compound; symmetry; functional; magnitude of the Cu spin magnetic moment with spin-orbit coupling [μ_B]; magnitude of the Mn spin magnetic moment with spin-orbit coupling [μ_B]; net spin magnetisation including spin-orbit coupling [μB per formula unit]
tetragonal Cu1 Mn1 O6 W1; P42nm; r2SCAN+U; 0.73; 2.71; 2.00